At the a learned potential, harmonic, on a structure that the potential relaxed and DFT didn't level, Li2BiSbS4 [R-3m] shows a minimum optical mode frequency at Γ from a machine-learning force field (MLFF, imaginary modes negative) of -84 1/cm, a maximum phonon frequency at Γ from a machine-learned interatomic potential (no NAC) of 340 1/cm, a phonon ω_min over cell-doubling q (ML potential, < 0 if imaginary) of -87 1/cm, a largest imaginary phonon frequency from a machine-learning potential (given as negative, 0 if none) of -87 1/cm and a highest phonon frequency from a machine-learned interatomic potential of 340 1/cm. At the r2SCAN+rVV10 level, a Nb3Sn (100)/ZnP2 (001) stack (remark: this method failed a lab check: work of separation) shows a separation work of 2.85 J/m². At the DFT (PBEsol) level, Si [Ia-3] shows a unit-cell edge length a of 6.607 Å, a mass density of 2.587 g/cc, an average distance from each atom to its closest neighbor of 2.337 Å and a minimum pair distance r_min (H atoms omitted) of 2.337 Å. Experiment gives it a = 6.636 Å (Si(III), cI16, metastable phase made under pressure) and a density of 2.559 g/cm³ (Si-III (gamma), cubic, metastable, after pressure release). At the hybrid DFT (HSE06) level, Na4CuPt3O8 [C2/m] shows a size of the largest magnetic moment inside any copper atomic sphere of 0.72 μB.